Cs3RbMn2Br8 (P-3m1) by r2SCAN+U+rVV10 shifted to the HSE06 gap → n(E ⊥ c) at 589 nm 1.69, real part of the refractive index for E ∥ c at 589 nm 1.73
PdBiSb (P21/m) by r2SCAN+rVV10 → σ_abs/V for a small spherical nanoparticle in water at λ = 400–700 nm 14 μm²/μm³, σ_abs/V for a small spherical nanoparticle in water at λ = 700–1350 nm 4.2 μm²/μm³